| Compound | Symmetry | Theory | Result |
|---|---|---|---|
| delta-WN | - | r2SCAN meta-GGA | EFG tensor eigenvalue Vzz for W 16.8 ×10²¹ V/m²; ηQ(W) 0.00; EFG tensor eigenvalue Vzz for N 0.76 ×10²¹ V/m²; ηQ(N) 0.00; N quadrupolar coupling constant CQ (absolute value) 0.378 MHz; highest ν_NQR(N) 0.283 MHz |
| monoclinic Cs2Sb2OF10 | P2/c, #13 | r2SCAN meta-GGA | EFG tensor eigenvalue Vzz for Cs 3.34 ×10²¹ V/m²; ηQ(Cs) 0.95; Cs quadrupolar coupling constant CQ (absolute value) 0.277 MHz; highest ν_NQR(Cs) 0.054 MHz; EFG tensor eigenvalue Vzz for Sb -6.23 ×10²¹ V/m²; ηQ(Sb) 0.48 |
| orthorhombic SnPdZr | Pnma, #62 | r2SCAN meta-GGA | EFG tensor eigenvalue Vzz for Zr -3.17 ×10²¹ V/m²; ηQ(Zr) 0.46; Zr quadrupolar coupling constant CQ (absolute value) 13.5 MHz; highest ν_NQR(Zr) 3.89 MHz; EFG tensor eigenvalue Vzz for Pd -1.74 ×10²¹ V/m²; ηQ(Pd) 0.53 |
| triclinic PtIr7Rh2 | P-1, #2 | r2SCAN meta-GGA | EFG tensor eigenvalue Vzz for Rh -0.50 ×10²¹ V/m² |
| monoclinic IrAcH4 | C2/c, #15 | r2SCAN meta-GGA | EFG tensor eigenvalue Vzz for Ac 10.5 ×10²¹ V/m² |
| orthorhombic Ga2In2Ag | Ibam, #72 | r2SCAN meta-GGA | EFG tensor eigenvalue Vzz for Ga -1.74 ×10²¹ V/m²; ηQ(Ga) 0.25; Ga quadrupolar coupling constant CQ (absolute value) 7.18 MHz; highest ν_NQR(Ga) 3.63 MHz |
| monoclinic UBa2Na3Se6 | C2/m, #12 | r²SCAN+rVV10 | EFG tensor eigenvalue Vzz for Ba 5.41 ×10²¹ V/m²; ηQ(Ba) 0.36; Ba quadrupolar coupling constant CQ (absolute value) 30.9 MHz; highest ν_NQR(Ba) 15.8 MHz |
| hexagonal Al3NiNb3Si2 | P-62m, #189 | r2SCAN meta-GGA | EFG tensor eigenvalue Vzz for Si -1.39 ×10²¹ V/m²; ηQ(Si) 0.00 |